Computed values

crystal  functional  remark  result
P-43m Cu3VSe4 (110) on top of R3m MoS2 (0001)  r2SCAN+rVV10 with HSE06 band edges  -  VBO (Cu3VSe4 − MoS2) 0.744 eV; CBO (Cu3VSe4 − MoS2) 1.03 eV
Fm-3m MgO (100) on top of Pm-3m ScF3 (100)  r2SCAN+rVV10 with HSE06 band edges  -  VBO (MgO − ScF3) 6.29 eV; CBO (MgO − ScF3) 4.19 eV
P63/m Si3N4(10-10) on R-3m RbPrSe2(0001)  r2SCAN+rVV10 with HSE06 band edges  4f levels left out  VBO (Si3N4 − RbPrSe2) -2.77 eV; CBO (Si3N4 − RbPrSe2) 0.51 eV
P4/nmm LaSF (001) on top of F-43m ZnTe (100)  r2SCAN+rVV10 with HSE06 band edges  -  VBO (LaSF − ZnTe) -2.22 eV; CBO (LaSF − ZnTe) -1.91 eV
F-43m GaSb(110) on I-42d CuInS2(110)  r2SCAN+rVV10 with HSE06 band edges  -  VBO (GaSb − CuInS2) 0.801 eV; CBO (GaSb − CuInS2) 0.227 eV
Imma Zn2SnO4(100) [spinel (110)] on Pm-3m K3AuO(110)  r2SCAN+rVV10 with HSE06 band edges  -  VBO (Zn2SnO4 − K3AuO) -1.98 eV; CBO (Zn2SnO4 − K3AuO) -0.573 eV
Cmcm TlI (010) on top of P4_2/nmc ZrO2 (100)  r2SCAN+rVV10 with HSE06 band edges  -  VBO (TlI − ZrO2) 1.99 eV; CBO (TlI − ZrO2) -1.45 eV
Cmc2_1 Cs2S3 (010) on top of Cmc2_1 SrBi2Ta2O9 (100)  r2SCAN+rVV10 with HSE06 band edges  -  VBO (Cs2S3 − SrBi2Ta2O9) 1.66 eV; CBO (Cs2S3 − SrBi2Ta2O9) 0.337 eV